First-principles data

Within r2SCAN, Ni8Ir [No. 139] is found to have a total spin moment per formula unit of 7.23 μB.
schafarzikite-type NiSb2O4 was studied in r2SCAN+U+rVV10, where its magnetic moment per formula unit equals 0.00 μB.
As4Te4 [No. 14] was studied in r2SCAN, where its total magnetic moment equals 0.00 μB per formula unit.
BaY2Te4 [Pnma] was studied in r2SCAN+rVV10, where its magnetic moment equals 0.00 μB/formula unit.
Within HSE06, CdB2O4 (cadmium metaborate) [No. 56] is found to have a magnetic moment of 0.00 μB per formula unit.
MnCu6Ge2 [No. 12] was studied in r2SCAN, where its total magnetic moment equals 0.00 μB per formula unit.
BiNiO3 (bismuth nickelate) [No. 14] was studied in r2SCAN (remark: the magnetic order is undecided), where its net magnetic moment equals 1.0 μB per formula unit.
Within r2SCAN, Mo4O5 [No. 141] is found to have a net moment of 0.00 μB per formula unit.
Within r2SCAN+rVV10, LiHg33Ga3Se36 [No. 157] is found to have a magnetic moment of 0.00 μB per formula unit.
In2V2O7 [No. 12] was studied in r2SCAN, where its magnetic moment per formula unit equals 0.00 μB.
SrHfO3 [Pnma] was studied in r2SCAN, where its total magnetic moment per formula unit equals 0.00 μB.
Within PBEsol+SOC, FeRu4Co4Ni [No. 83] (remark: doubtful; another spin order may be lower) is found to have a net magnetic moment of 8.40 μB per formula unit.
CrFeSeTe [No. 156] was studied in vdW-DF-cx (remark: another spin order may be lower), where its net magnetic moment equals 4.01 μB per formula unit.
NeSF6 [Cmcm] was studied in r2SCAN+rVV10, where its total magnetic moment per formula unit equals 0.00 μB.
Within r2SCAN, Mn2Pt5Co [No. 156] (remark: another spin order may be lower) is found to have a net magnetic moment per formula unit of 10.95 μB.
Within r2SCAN, Y2Co2Zn [No. 15] is found to have a total magnetic moment per formula unit of 0.00 μB.
Within r2SCAN, La2Ru3Co [No. 166] is found to have a total spin moment per formula unit of 0.83 μB.
Within PBEsol, MnFeCo3Ni3 [No. 166] (remark: another spin order may be lower) is found to have a magnetic moment of 11.06 μB per formula unit.
MnFePt2 [No. 65] was studied in r2SCAN, where its total spin moment per formula unit equals 0.00 μB.
Within r2SCAN, Er2LuC2 [P3m1] (remark: 4f moments left out; the magnetic order is undecided) is found to have a magnetic moment per formula unit of 0.4 μB.
Within r2SCAN, La4Nd4O7S4 [No. 8] (remark: 4f moments left out) is found to have a magnetic moment of 0.00 μB/formula unit.
Within r2SCAN, Ti5VGa2 [No. 115] is found to have a net magnetic moment per formula unit of 0.00 μB.
Within PBEsol, MnFe4Co2Pt [No. 139] (remark: another spin order may be lower) is found to have a total spin moment of 17.62 μB/formula unit.
Within r2SCAN+rVV10, NiTe3 [No. 167] is found to have a net moment per formula unit of 0.00 μB.
Ti2Ni3Cu3 [Pmm2] was studied in revTPSS, where its net moment equals 0.00 μB/formula unit.
Within r2SCAN0, BaBeF4 (barium tetrafluoroberyllate) [No. 88] is found to have a net moment of 0.00 μB/formula unit.
Within r2SCAN, wurtz-stannite Ag2HgGeS4 is found to have a magnetic moment per formula unit of 0.00 μB.
Within r2SCAN+D4, Li5CuI6 [P31m] is found to have a total spin moment of 0.00 μB per formula unit.
CsUAuSe3 [No. 63] was studied in PBEsol, where its net moment equals 2.00 μB/formula unit.
Within SOGGA11, Mn2Pd3Au3 [No. 47] (remark: another spin order may be lower) is found to have a total spin moment of 9.22 μB per formula unit.
Within r2SCAN+D4, WO3 (tungsten trioxide) [No. 19] is found to have a magnetic moment per formula unit of 0.00 μB.
Within PBEsol, L12 PtFe3 [Pm-3m] is found to have a net magnetic moment per formula unit of 8.62 μB.